Simulation summary

When the complex formed by a Mg-for-Al substitution and a N-for-O substitution in theta-Al₂O₃ in C2/m is calculated with HSE (remark: shallow levels aren't counted), the most negative stable charge state is -2 e.
When the complex formed by a S-for-N substitution and a native N interstitial in wurtzite GaN in P6₃mc is calculated with HSE (remark: shallow levels aren't counted), the most negative stable charge state is 0 e.
When the complex formed by a Mg-for-Si substitution and an interstitial Li atom in alpha-quartz SiO₂ in P3₂21 is calculated with HSE (remark: shallow levels aren't counted), the most negative stable charge state is -1 e.
When the complex formed by a Ca-for-Y substitution and a Ge-for-Y substitution in cubic Y₂O₃ is calculated with HSE (remark: some electrons of Ca_Y–Ge_Y(-4) may be the host's own; shallow levels aren't counted), the most negative stable charge state is -4 e.
When Sc on Hf's site in monoclinic HfO2 in P21/c is calculated with HSE (remark: shallow levels aren't counted), the most negative stable charge state is -1 e.
When In on Sn's site next to N on O's site in rutile SnO2 in P42/mnm is calculated with HSE (remark: shallow levels aren't counted), the most negative stable charge state is -1 e.
We ran HSE on a Sc-for-Zr substitution in monoclinic ZrO₂ (remark: shallow levels aren't counted) and found that its most negative stable charge state is -1 e.